With PBEsol, we obtain for tetragonal Ga₂BiSb [P-4m2, #115] (superlattice with 2/2 periodicity) a volume of 30.1 Å³ per atom.

With r²SCAN, we obtain for tetragonal Ni₄RhPt [P4/mmm, #123] a reflectance (450 nm) of 69 %, a reflectance (550 nm) of 69 %, a reflectance (633 nm) of 73 % and a reflectance (650 nm) of 74 %.

With r²SCAN, we obtain for tetragonal Pt₉AgSn₂ [P4/mmm, #123] a plasma frequency of 3.91 eV, a rms Fermi velocity of 3.40 ×10⁵ m/s, a resistivity times mean free path of 12.1 ×10⁻¹⁶ Ω m², a lowest plasma frequency of 3.07 eV, a highest plasma frequency of 4.27 eV and a resistivity times mean free path along best axis of 10.6 ×10⁻¹⁶ Ω m².

With r2SCAN+D3, we obtain for a-Ge₁₇Si₂₀As₅Te₅₈ (at.%) (remark: a learned potential made the glass) a calculated gap without tail states of 1.176 eV.